First-principles data

Calculations on Ba₂VO₄ (#62) with r²SCAN+U yield a width of the fully spin-polarized energy window below the VBM of 3.16 eV and an opposite-spin CBM relative to the overall CBM of 0.59 eV.
Calculations on a Ba vacancy defect in BaCa₅Te₆ (#12) with r²SCAN+rVV10 with HSE06 band edges yield a charge-state transition level (−/2−) referenced to the VBM of 0.49 eV and a charge-state transition level (−/2−) under the CBM of 1.77 eV.
Calculations on Cu₂ZnSnTe₂S₂ (#5) with r²SCAN+rVV10 yield a cell volume per atom of 24 Å^3/atom.
With r²SCAN+D4, we obtain for BiAsO3 (P21) a cell volume per atom of 15 Å^3/atom.
With r²SCAN, we obtain for potassium strontium phosphate (#62) a nearest-neighbour bond length d(P–O) of 1.54 Å, a nearest-neighbour bond length d(Sr–O) of 2.57 Å and a nearest-neighbour bond length d(K–O) of 2.66 Å.
Calculations on LaNi₂Ge (#51) with r²SCAN yield an ε1 at 633 nm of -1.5 and an imaginary dielectric function ε2(633 nm) of 15.
Calculations on LaAuIn₃ (#107) with r²SCAN yield a total DOS at the Fermi energy calculated with SOC of 0.27 per eV per atom.
With r²SCAN shifted to the HSE06 gap, we obtain for Zn₅TeSe₄ (#119) a RI (long-wavelength limit) of 2.53, an ε_inf of 6.41, a refractive index at a wavelength of 589 nm of 2.79, an optical birefringence (λ → ∞) of 0.004, a birefringence value (Δn) at λ = 589 nm of 0.042 and a direct absorption edge (α = 1 μm⁻¹) of 2.15 eV.